First-principles data

formula  space group  functional  volume of the unit cell (hexagonal axes) [Å³]  number of formula units Z
MgPbSeTe  R3m, no. 160  PET-MAD-S 1.6 (machine-learned potential)  333.1  3